* HfS2 (P6_3/mmc), tantalum replacing hafnium: r2SCAN+rVV10 with HSE06 band edges (remark: further charges may be stable) emission width at 300 K (hole capture at charge 0) 0.31 eV
* Zn4P6N12S (I-43m), F on S's site: r2SCAN with HSE06 band edges (remark: further charges may be stable) emission width at 300 K (hole capture at charge -1) 0.70 eV
* SrMg3TiN4 (I41/a), Mg vacancy, site 16f at 0.02 0.41 0.56: r2SCAN with HSE06 band edges emission width at 300 K (electron capture at charge -1) 0.38 eV
* tetragonal Cu2S, erbium replacing copper: r2SCAN with HSE06 band edges (remark: further charges may be stable) emission width at 300 K (hole capture at charge 0) 0.22 eV
* Ba2HfTiO6 (P4mm), Nb on Hf's site: r2SCAN with HSE06 band edges emission width at 300 K (hole capture at charge 0) 0.43 eV
* Ca2PdO4 (Pbam), Cl on O's site, site 4g at 0.21 0.05 0: r2SCAN with HSE06 band edges emission width at 300 K (hole capture at charge 0) 0.49 eV
* NaCaSiO3(OH) (P2_1), aluminum replacing silicon: r2SCAN with HSE06 band edges (remark: further charges may be stable) emission width at 300 K (electron capture at charge 0) 0.82 eV
* thortveitite-type Zn2V2O7, oxygen-site vacancy, Wyckoff site 2c, atomic coordinates 0, 0, 0.5: r2SCAN with HSE06 band edges (remark: further charges may be stable; The perfect crystal gains by a distortion that a defect or a carrier set off in another calculation, so it is probably unstable at 0 K, and these numbers are for the undistorted form) emission width at 300 K (hole capture at charge +1) 0.72 eV
* Al2O3 (Pbcn), nitrogen replacing oxygen, Wyckoff position 8d at (0.15, 0.39, 0.4): r2SCAN with HSE06 band edges emission width at 300 K (electron capture at charge 0) 0.89 eV
* 4H-SiC, gallium replacing carbon, Wyckoff site 2b, x = 1/3, y = 2/3, z = 0.44: hybrid DFT (HSE06) emission width at 300 K (hole capture at charge -1) 0.42 eV
* Ca5Ge3O11 (P-1), Ge on Ca's site, site 2i at 0.29 0.7 0.0: r2SCAN with HSE06 band edges (remark: further charges may be stable) emission width at 300 K (electron capture at charge +1) 0.75 eV
* ZnBeSe2 (I-42d), aluminum replacing beryllium: r2SCAN with HSE06 band edges emission width at 300 K (hole capture at charge -1) 0.56 eV
* wurtzite AlN, carbon replacing aluminum: hybrid DFT (HSE06) emission width at 300 K (hole capture at charge 0) 0.81 eV
* Sn2O3 (R-3), sulfur replacing oxygen: r2SCAN+rVV10 with HSE06 band edges emission width at 300 K (hole capture at charge -2) 0.57 eV
* GaS (P-6m2), nitrogen replacing sulfur, 2i site at (2/3, 1/3, 0.15): r2SCAN+rVV10 with HSE06 band edges emission width at 300 K (electron capture at charge 0) 0.28 eV
* two-layer pseudowollastonite (CaSiO3), carbon replacing oxygen, Wyckoff site 8f, x = 0.11, y = 0.31, z = 0.75: r2SCAN with HSE06 band edges (remark: further charges may be stable) emission width at 300 K (electron capture at charge +1) 0.85 eV
* Ba2Si3O8 (P21), Al on Si's site, site 2a at 0.47 0.53 0.81: hybrid DFT (HSE06) emission width at 300 K (electron capture at charge 0) 0.80 eV
* AsS (Pbcn), bromine replacing sulfur, Wyckoff position 8d at (0.13, 0.12, 0.45): r2SCAN+rVV10 with HSE06 band edges emission width at 300 K (hole capture at charge 0) 0.37 eV
* Zn3TeS2 (Cc), sulfur-site vacancy, 4a site at (0.4, 0.26, 0.64): r2SCAN with HSE06 band edges emission width at 300 K (hole capture at charge +1) 0.54 eV
* Sr2CoTaO6 (Fm-3m), cobalt-on-tantalum antisite: r2SCAN with HSE06 band edges (remark: further charges may be stable) emission width at 300 K (hole capture at charge -2) 0.33 eV
* CsKZrS3 (C2/c), Ba on Cs's site: r2SCAN+rVV10 with HSE06 band edges (remark: further charges may be stable) emission width at 300 K (hole capture at charge 0) 0.42 eV
* Na3Sn2ClF6 (R-3c), interstitial H: r2SCAN with HSE06 band edges emission width at 300 K (hole capture at charge 0) 0.65 eV
* cubic La2O3, nitrogen replacing oxygen: r2SCAN with HSE06 band edges emission width at 300 K (electron capture at charge 0) 0.59 eV